Simulation summary

crystal, space group, method, result
Nb4C3, R3m, DFT (PBEsol), "unit cell volume (hexagonal axes, 21 atoms) 256.4 Å³"
La2CP3, Imm2, PET-OMAD-S (machine-learned potential), unit cell volume 236.6 Å³; number of formula units Z 2; volume per atom 19.71 Å³
Hf2SiN4, I-42d, DFT (PBEsol), volume of the conventional unit cell (28 atoms) 338.6 Å³; volume per atom 12.09 Å³
Hf4Ta2NbC7, C2/m, PET-MAD-S 1.6 (machine-learned potential), cell volume (28 atoms) 330.8 Å³
Ba2Cu6As3, P-62m, DFT (r2SCAN), cell volume 234.0 Å³; number of formula units Z 1; volume per atom 21.27 Å³
Cs2HgSe2, Pbam, DFT (PBEsol), unit cell volume (10 atoms) 397.1 Å³
ordered InGa0.5Al0.5O3, P-6m2, DFT (PBE), unit cell volume 117.5 Å³; number of atoms in the cell 10
ScIrCo, Pnma, DFT (PBE), cell volume V 192.5 Å³; number of formula units Z 4
Ca2Pt3Cu, R-3m, DFT (LDA), volume of the conventional unit cell (hexagonal axes) 310.1 Å³; number of formula units Z 3
Pt5Co2SiGe3, P3m1, MACE-MPA-0 (machine-learned potential), unit cell volume 168.8 Å³; number of formula units Z 1
BaCo2B2, I4/mmm, r2SCAN+rVV10, conventional cell volume (10 atoms) 147.6 Å³
ThRhPd2, P42/mmc, DFT (r2SCAN), volume of the unit cell (8 atoms) 143.4 Å³
Ga2In3P5, Imm2, DFT (PBEsol), volume of the unit cell 462.9 Å³; number of formula units Z 2
PtAuTe4, C2/m, r2SCAN+rVV10, unit cell volume 306.0 Å³; number of atoms in the cell 12
GeSb2PTeI3, R3m, rev-vdW-DF2, unit-cell volume (hexagonal axes) 773.0 Å³; number of formula units Z 3
ScNb3C4, Cmmm, DFT (r2SCAN), conventional cell volume (Z = 2) 183.0 Å³
LiNiFeF6, P42nm, DFT (PBE), unit cell volume 203.9 Å³; number of atoms in the cell 18; volume per atom 11.33 Å³
Zn2CdHg3Te6, Cm, DFT (r2SCAN), unit cell volume 792.3 Å³; number of atoms in the cell 24
SrSi6, P4/mmm, DFT (PBEsol), unit-cell volume (Z = 1) 131.6 Å³
Eu3Dy2Si3, I4/m, DFT (r2SCAN), cell volume V (Z = 12) 2537 Å³
InAg3O2, Pmma, DFT (PBEsol), unit-cell volume (12 atoms) 210.8 Å³; volume per atom 17.57 Å³
BaMg(CO3)2, P63/m, DFT (r2SCAN), volume of the unit cell 246.2 Å³; number of formula units Z 2
Hf2Ta2Al3, P6/mmm, SCAN, cell volume 121.2 Å³; number of formula units Z 1
Hg2Zn5STe6, R3m, DFT (PBEsol), "unit cell volume (hexagonal axes, Z = 3) 1193 Å³"